Simulation summary

formula  space group  functional  electrons per atom (filled shells, Zr 4d)  band centre from the Fermi level (filled shells, Zr 4d) [eV]  electrons per atom (filled shells, C 2p)  band centre from the Fermi level (filled shells, C 2p) [eV]  electrons per atom (filled shells, Te 5s)  band centre from the Fermi level (filled shells, Te 5s) [eV]
Zr3CTe  Cmcm  r2SCAN  3.1  -2.53  3.3  -3.42  1.6  -13.23